{"compound": "Mg2AuAg", "space_group": "Fm-3m", "method": "PBEsol", "mean density of states in a window of roughly ±0.2 eV centred on E_F [states/eV per atom]": 0.271, "average band velocity magnitude at E_F [10⁵ m/s]": 12.64, "directionally averaged bare plasma frequency [eV]": 8.224, "mean ρ_0 × λ over crystal directions [10⁻¹⁶ Ω m²]": 9.549}
{"compound": "Ta2NbAl2", "system": "film with its surfaces parallel to the (100) planes, thickness t ≈ 14 Å (ordered-cell indices), Zn substitution at the outermost Al sites", "method": "PBEsol", "mean density of states in a window of roughly ±0.2 eV centred on E_F [states/eV per atom]": 0.757}
{"compound": "GeSnC", "space_group": "I-4m2", "method": "HLE17", "mean density of states in a window of roughly ±0.2 eV centred on E_F [states/eV per atom]": 0.286}
{"compound": "ZrTiPd", "space_group": "P4/nmm", "system": "+1.6% biaxial strain parallel to (001), zero out-of-plane strain", "method": "rSCAN", "mean density of states in a window of roughly ±0.2 eV centred on E_F [states/eV per atom]": 0.799}
{"compound": "AgLaZnIn2", "space_group": "I4mm", "system": "at the lattice parameters of MgLaZnIn2", "method": "vdW-DF3-opt1", "mean density of states in a window of roughly ±0.2 eV centred on E_F [states/eV per atom]": 0.521}
{"compound": "ScNb2Si2", "space_group": "P4/mbm", "method": "r²SCAN+D3(BJ)-ATM", "mean density of states in a window of roughly ±0.2 eV centred on E_F [states/eV per atom]": 0.415}
{"compound": "TaB", "space_group": "Pnma", "method": "r²SCAN+SOC", "mean density of states in a window of roughly ±0.2 eV centred on E_F [states/eV per atom]": 0.168}
{"compound": "LaCuGa2Al4", "space_group": "P4/mmm", "system": "on the lattice of LaAuGa2Al4", "method": "WC", "mean density of states in a window of roughly ±0.2 eV centred on E_F [states/eV per atom]": 0.279}